Computed values

At the MACE-MPA-0 (machine-learned potential) level, CuCo$_2$P$_2$I$_2$ [#216] shows a unit-cell volume of 1179 Å³, a number of atoms in the cell of 56 and a volume per atom of 21.05 Å³.
At the PET-MAD-S 1.6+D3(BJ) (machine-learned potential) level, Y$_4$N$_2$S$_2$Se [#12] shows a cell volume of 390.1 Å³ and a number of atoms in the cell of 18.